Computed values

With PET-OMat-S (machine-learned potential), we obtain for Ta2MoGe2Si4 in C2 a unit-cell volume of 267.7 Å³, a number of formula units Z of 2 and a volume per atom of 14.87 Å³.
With DFT-r2SCAN, we obtain for Ca5Pd9Tl2B2 in #187 a unit-cell volume of 330.8 Å³ and a number of formula units Z of 1.
Calculations on MgZn3O4 in #221 with SevenNet-0 (machine-learned potential) yield a unit cell volume of 80.52 Å³ and a number of formula units Z of 1.
With DFT-HSE06, we obtain for Mn2IrGe in #123 a cell volume V of 58.15 Å³ and a number of formula units Z of 1.
With DFT-HSE06, we obtain for NiAgCu3Al2 in #8 a conventional cell volume of 183.7 Å³ and a number of formula units Z of 2.
With DFT-r2SCAN, we obtain for ScMgIrZn in #216 a unit-cell volume of 263.0 Å³ and a number of formula units Z of 4.
With DFT-PBEsol, we obtain for Ta3MoO6 in #146 a unit-cell volume (hexagonal axes, Z = 3) of 333.4 Å³ and a volume per atom of 11.11 Å³.
Calculations on ZrO2 in #29 with SevenNet-l3i5 (machine-learned potential) yield a cell volume of 141.8 Å³ and a number of formula units Z of 4.